| compound | symmetry | theory | remark | result |
|---|---|---|---|---|
| O13Sc2Zr5 | R3, #146 | DFT-HSE06 | - | total magnetic moment 0.00 μB/formula unit |
| HfMo2 | Fd-3m | DFT-r2SCAN | - | net magnetic moment 0.00 μB per formula unit |
| C15 Os2Pr | - | DFT-PBEsol | 4f moments left out | net magnetic moment 0.00 μB per formula unit |
| vanadium diselenide | Cmcm, #63 | DFT (LDA) | another spin order may be lower | total spin moment 0.83 μB per formula unit |
| NaBiPaS4 | Imma | r2SCAN+rVV10 | - | magnetic moment per formula unit 0.00 μB |
| O7S2Ti | P3, #143 | DFT-r2SCAN | - | total spin moment per formula unit 0.00 μB |
| PdZnZr6 | Pm-3, #200 | DFT-PBEsol | - | M_tot 0.00 μB per formula unit |
| Co3Fe3Ni | Fmm2, #42 | DFT-r2SCAN | another spin order may be lower | net moment per formula unit 14.46 μB |
| Tl9BiTe6 | I4/m | r2SCAN+rVV10 | - | total magnetic moment 0.00 μB per formula unit |
| CLuPRe2 | Cmcm, #63 | DFT-r2SCAN | - | magnetic moment 0.00 μB per formula unit |
| CoPd9 | P4/mmm, #123 | DFT-r2SCAN | - | M_tot per f.u. 5.34 μB |
| NaMnAs | P4/nmm | TASK | not the ground state | total spin moment 4.21 μB per formula unit |